First-principles data

HSE06 predicts that C10H9AgF3N3O3S (space group P-1) has a calculated energy band gap of 4.8 eV.

r2SCAN predicts that scheelite-type yttrium orthoarsenate (space group I4_1/a, no. 88) has a fraction of the positive contribution to thermal expansion canceled by modes with negative Grüneisen parameters at 300 K (r2SCAN) of 0.00 % and an α_V/3 at 300 K (r2SCAN, full QHA) of 7.0 ×10⁻⁶ K⁻¹.

r2SCAN+U shifted to the HSE06 gap predicts that sarcopside ferrous orthophosphate (space group P2_1/c, no. 14) has a real part of the refractive index at 589 nm with the electric field 40° off the a axis of 1.74, a refractive index at 589 nm for light polarized along b of 1.77 and a refractive index at 39° from [001] at a wavelength of 589 nm of 1.77. As measured, it has a refractive index of 1.728 (sarcopside, at 589 nm, middle principal value, natural mineral).

r2SCAN+rVV10 predicts that BaS2F10 (space group C2/c) has an electron band mass of 6.20 m₀.

r2SCAN gives CoFeMoNbSi2 (space group Pmn2_1, no. 31) an average volume per atom of 13 Å^3/atom.

r2SCAN gives ordered Hf0.5Zr13.5Te13 (space group Amm2, no. 38) a theoretical density of 7.54 g/cm^3, an energy above the lowest-energy combination of other phases of 60 meV/atom, a cohesive energy E_c of 5.00 eV/atom and a DOS at E_F of 0.14 per eV per atom.

r2SCAN predicts that PtCe (space group Cmcm, no. 63) has a d_NN(Ce–Pt) of 2.99 Å.

PBEsol predicts that IrMg2B2 (space group P4/mbm, no. 127) has a net spin moment of 0.0 μ_B/atom.

r2SCAN+U gives the (10-1) face of V3CaO8 (space group C2/m, no. 12) (remark: perhaps lowered by a distortion) a surface energy γ of 0.5 J m-2.

r2SCAN and PBEsol+U gives MnCa6N5 (space group P6_3/mcm, no. 193) a strongest infrared line wavenumber of 720 cm^-1, an absolute infrared intensity of the most intense band of 3122 km/mol, a sum of IR intensities of 10459 km/mol and a highest infrared-active longitudinal optical mode frequency of 773 cm^-1.

r2SCAN predicts that AlInZn2Y2 (space group Cm, no. 8) has a formation enthalpy of -0.5 eV/atom.

r2SCAN predicts that Zn8Mg3Sc (space group R3m, no. 160) has an imaginary part of the interband dielectric function at 0.5 eV of 155, an imaginary part of the interband dielectric function at 0.75 eV of 87, an imaginary part of the interband dielectric function at 1 eV of 56, an imaginary part of the interband dielectric function at 1.25 eV of 48, an imaginary part of the interband dielectric function at 1.5 eV of 38 and an imaginary part of the interband dielectric function at 2 eV of 29.